Ga2O2NCl5 (P-1) by r2SCAN+rVV10 -> unit-cell volume 494.0 Å³, number of atoms in the cell 20